Calculated properties

Crystal, Symmetry, Method, Result
B5N2SbPAs, Cm, rev-vdW-DF2, volume of the unit cell 215.5 Å³; number of atoms in the cell 20
MgO5Zn4, "R3m, no. 160", r2SCAN meta-GGA, volume of the unit cell (hexagonal axes) 354.0 Å³; number of formula units Z 3
AgCaGaLa, "F-43m, no. 216", PBEsol+D3, volume of the unit cell (16 atoms) 393.9 Å³
LuOF, R-3m, PET-OMat-S (machine-learned potential), "volume of the unit cell (hexagonal axes, 18 atoms) 222.3 Å³; volume per atom 12.35 Å³"
Li2S2Sr, "P-3m1, no. 164", rev-vdW-DF2, volume of the unit cell (Z = 1) 101.2 Å³
K2O6SbTa, "P4/mmm, no. 123", SevenNet-l3i5 (machine-learned potential), volume of the unit cell (10 atoms) 130.3 Å³
C3NbTiW2, "Cm, no. 8", mBEEF, volume of the unit cell 159.3 Å³; number of formula units Z 2
Pt3TeSe5, P3m1, rev-vdW-DF2, volume of the unit cell (9 atoms) 191.4 Å³
BaAg2GeS4, I-42m, HSE06 hybrid DFT, volume of the unit cell 382.4 Å³; number of atoms in the cell 16
Nb5B6, Cmmm, r2SCAN meta-GGA, volume of the unit cell 237.8 Å³; number of atoms in the cell 22; volume per atom 10.81 Å³
C3Ta5Ti, "C2/m, no. 12", r2SCAN meta-GGA, volume of the unit cell 498.2 Å³; number of formula units Z 4
N2O7W, "P21, no. 4", r2SCAN+rVV10, volume of the unit cell (40 atoms) 524.0 Å³